First-principles data

When Li3AsSSe3 (Cm) is calculated with PBEsol, the calculated density is 3.373 g cm⁻³, the average nearest-neighbor distance is 2.329 Å, the length of lattice vector a is 8.308 Å, the cell length b is 8.344 Å, the cell length c is 6.593 Å and the β (conventional cell) is 128.2 degrees.
We ran r2SCAN on RhAuGa4 (Imma) and found that its mean net atomic charge of Rh from Bader analysis is -1.08 e, its mean net atomic charge of Au from Bader analysis is -1.08 e and its mean net atomic charge of Ga from Bader analysis is 0.54 e.
We ran r²SCAN+rVV10 on Bi5InTi3 (P6/mmm) and found that its Ti–Bi nearest-neighbor distance is 2.86 Å, its closest Ti–Ti contact distance is 2.86 Å and its In–Bi nearest-neighbor distance is 3.85 Å.
We ran r²SCAN+rVV10 on C15H14O4 (P-1) and found that its average atomic basin volume of carbon from Bader analysis is 10.0 Å³, its average atomic basin volume of hydrogen from Bader analysis is 5.5 Å³ and its average atomic basin volume of oxygen from Bader analysis is 17.9 Å³.
When ZnNa2Si3O8 (P2_1) is calculated with r2SCAN, the stiffness matrix element C46 is -10.8 GPa.
When Y3AsSe2 (P-3m1) is calculated with r2SCAN, the ħω_p is 5.39 eV, the root mean square (RMS) electron velocity on the Fermi surface is 8.20 ×10⁵ m/s, the ρ0 × λ is 14.4 ×10⁻¹⁶ Ω m², the plasma frequency along the direction where it is lowest is 5.32 eV, the maximum Drude plasma frequency is 5.42 eV and the ρλ product along the best axis is 14.2 ×10⁻¹⁶ Ω m².
We ran r2SCAN on Mg4Ag2In3 (P-1) and found that its ε″ (interband, 3 eV) is 6.5 and its ε″ (interband, 5 eV) is 1.5.
When Mn3OF8 (P-1) is calculated with r²SCAN+U, the hole effective density of states (Nv) at 300 K is 2.5e+20 cm^-3, the spacing between the uppermost valence band and the next one of like spin is 0.25 eV and the E_VBM − E_VBM(opposite spin) is 1.29 eV.
When BeSe (P-3m1) is calculated with r²SCAN+rVV10, the stiffness matrix element C33 is 33.73 GPa, the stiffness matrix element C44 is 5.60 GPa and the Poisson's ratio (Hill) is 0.258.
When GeCO4 (I-4) is calculated with r2SCAN, the electron effective mass m* is 0.61 mₑ.
We ran r2SCAN on Sr2Ca2Pt3 (R-3m) and found that its N(EF) is 0.29 per eV per atom.
When K2IF7 (C2/c) is calculated with r2SCAN, the Vzz at the K nucleus is 1.25 ×10²¹ V/m², the EFG asymmetry parameter η at the K site is 0.81, the magnitude of CQ(K) is 1.82 MHz, the highest NQR transition frequency for K is 1.00 MHz, the Vzz at the I nucleus is -6.22 ×10²¹ V/m² and the EFG asymmetry parameter η at the I site is 0.71.